crystal; symmetry; system; functional; result
KBr(110) (Fm3̄m) on top of ThNiSn(110) (F4̄3m), lattice match 3; -; -; r²SCAN+rVV10; "work of separation 0.540 J/m²; shortest distance across 2.63 Å; interface dipole -1.83 eV"
W₃Al₂Si₄; C2; -; r2SCAN meta-GGA; mean interband ε2 from 800 to 2500 nm 11
Hf₂ON₂; I4/mmm; Hᵢ center; r²SCAN with HSE06 band edges; "transition level above valence band (+1/-1) 2.31 eV; transition level below conduction band (+1/-1) 0.72 eV"
Cu₄ZrTi₂O₈(111̄) surface; P2/m; -; r2SCAN meta-GGA; surface energy 0.64 J/m2
HoPSeS₃; P1̄; -; r²SCAN+rVV10; energy of formation -1.16 eV/atom
RbK₂AgBr₄; Cmcm; -; r²SCAN+rVV10; "field gradient Vzz (Rb) -1.02 ×10²¹ V/m²; field gradient's asymmetry (Rb) 0.06; quadrupole coupling size (Rb) 3.29 MHz; highest NQR line (Rb) 1.65 MHz; field gradient Vzz (K) 0.70 ×10²¹ V/m²; field gradient's asymmetry (K) 0.08"
K2Zn3SnP4; Cm; -; r2SCAN meta-GGA; calculated least direct gap with spin-orbit coupling 0.46 eV
Ba₄O₃F₂; C2/m; -; HSE06 hybrid DFT; calculated band gap 4.21 eV